Calculated properties

compound & symmetry & functional & result & observed \\
\hline
colquiriite-type LiSrAlF6 & - & revPBE+D3 & elastic constant C33 93.1 GPa; elastic constant C44 41.1 GPa; elastic constant C66 30.8 GPa & - \\
tetragonal GaO & P41212, tetragonal & GGA-PBEsol & elastic constant C33 200.0 GPa; elastic constant C44 41.16 GPa; Poisson's ratio (Hill average) 0.344 & - \\
hexagonal NaZnP & P-6m2, hexagonal & optB88-vdW & elastic constant C33 48.36 GPa; elastic constant C44 2.42 GPa; Poisson's ratio (Hill average) 0.314 & - \\
clinopyroxene LiCrGe2O6 & P21/c, monoclinic & r2SCAN0 & elastic constant C33 186 GPa; elastic constant C44 69.8 GPa; elastic constant C66 79.7 GPa & - \\
Ta & Im-3m & HSEsol & elastic constant C33 294 GPa; elastic constant C44 84.4 GPa; elastic constant C66 84.4 GPa & C44 82.55 GPa (cubic, single crystal, 298 K) \\
rhombohedral K2Mg(CO3)2 & R-3m, rhombohedral & revPBE & elastic constant C33 31.5 GPa; elastic constant C44 12.0 GPa; elastic constant C66 39.5 GPa & - \\
tetragonal Fe2As & P4/nmm, tetragonal & r2SCAN+D3 & elastic constant C33 210 GPa; elastic constant C44 18.5 GPa; elastic constant C66 55.2 GPa & - \\
wolframite-type MnWO4 & - & vdW-DF-cx & elastic constant C33 270 GPa; elastic constant C44 69.0 GPa; elastic constant C66 46.1 GPa & - \\
hcp Tb & P63/mmc & MS2 & elastic constant C33 86.7 GPa; elastic constant C44 23.3 GPa; elastic constant C66 26.3 GPa & C33 74.39 GPa (α, close-packed hexagonal, single crystal, 300 K), C44 21.8 GPa (hexagonal, single crystal, 298 K) \\
rhombohedral Nb2RuMo4 & R3m, rhombohedral & GGA-PBEsol & elastic constant C33 378.0 GPa; elastic constant C44 121.0 GPa; Poisson's ratio (Hill average) 0.316; longitudinal speed of sound in a polycrystal 6.279 km/s; transverse speed of sound in a polycrystal 3.255 km/s; elastic Debye temperature 434.0 K & - \\
hexagonal Ti4GaSn & P-6m2, hexagonal & HSE & elastic constant C33 264.9 GPa; elastic constant C44 70.71 GPa; Poisson's ratio (Hill average) 0.267; longitudinal speed of sound in a polycrystal 6.060 km/s; transverse speed of sound in a polycrystal 3.415 km/s; elastic Debye temperature 439.9 K & - \\
rhombohedral Au6Zn8Ga & R-3, rhombohedral & GGA-PBEsol & elastic constant C33 177.0 GPa; elastic constant C44 25.82 GPa; Poisson's ratio (Hill average) 0.392; longitudinal speed of sound in a polycrystal 3.603 km/s; transverse speed of sound in a polycrystal 1.519 km/s; elastic Debye temperature 199.1 K & - \\
Ti2GaN & P63/mmc & HSE06+D3 & elastic constant C33 356 GPa; elastic constant C44 152 GPa; elastic constant C66 146 GPa & - \\
tetragonal ordered LaCd0.5Zn0.5BiO & P-4m2, tetragonal & GGA-PBEsol & elastic constant C33 71.74 GPa; elastic constant C44 3.75 GPa; Poisson's ratio (Hill average) 0.380 & - \\
trigonal ordered Sn0.25Ge0.75Pb2 & P3m1, trigonal & GGA-PBEsol & elastic constant C33 54.77 GPa; elastic constant C44 12.22 GPa; Poisson's ratio (Hill average) 0.345; longitudinal speed of sound in a polycrystal 2.604 km/s; transverse speed of sound in a polycrystal 1.267 km/s; elastic Debye temperature 128.6 K & - \\
TaCu4Al3 & P4/mmm & GGA-PBEsol & elastic constant C33 185.1 GPa; elastic constant C44 118.1 GPa; Poisson's ratio (Hill average) 0.289; longitudinal speed of sound in a polycrystal 5.554 km/s; transverse speed of sound in a polycrystal 3.024 km/s; elastic Debye temperature 424.8 K & - \\
corundum-type Ti2O3 & R-3c & vdW-DF2 & elastic constant C33 275 GPa; elastic constant C44 88.9 GPa; elastic constant C66 87.4 GPa & - \\
trigonal BaY2Se3 & P-3m1, trigonal & GGA-PBEsol & elastic constant C33 101.0 GPa; elastic constant C44 56.57 GPa; Poisson's ratio (Hill average) 0.283; longitudinal speed of sound in a polycrystal 4.409 km/s; transverse speed of sound in a polycrystal 2.428 km/s; elastic Debye temperature 271.4 K & - \\
cubic NaI & Fm-3m, cubic & optB86b-vdW & elastic constant C33 37.6 GPa; elastic constant C44 7.5 GPa; elastic constant C66 7.5 GPa & C44 7.4 GPa (NaCl structure, single crystal, 298 K, adiabatic, ultrasonic) \\
ZnGa2O4 spinel & - & PBE+D3 & elastic constant C33 243 GPa; elastic constant C44 108 GPa; elastic constant C66 108 GPa & - \\
cubic TlMnCl3 & - & r2SCAN+rVV10 & elastic constant C33 74.1 GPa; elastic constant C44 19.0 GPa; elastic constant C66 19.0 GPa & - \\
tetragonal Ru2ZnO6 & P42/mnm, tetragonal & GGA-PBEsol & elastic constant C33 417.2 GPa; elastic constant C44 95.69 GPa; Poisson's ratio (Hill average) 0.336 & - \\
trigonal RhCu2Al3 & P-3m1, trigonal & GGA-PBEsol & elastic constant C33 311.8 GPa; elastic constant C44 53.33 GPa; Poisson's ratio (Hill average) 0.321; longitudinal speed of sound in a polycrystal 6.089 km/s; transverse speed of sound in a polycrystal 3.127 km/s; elastic Debye temperature 443.8 K & - \\
tetragonal Au4Cu3 & I4/mmm, tetragonal & GGA-PBEsol & elastic constant C33 169.8 GPa; elastic constant C44 70.32 GPa; Poisson's ratio (Hill average) 0.427; longitudinal speed of sound in a polycrystal 3.589 km/s; transverse speed of sound in a polycrystal 1.283 km/s; elastic Debye temperature 177.6 K & - \\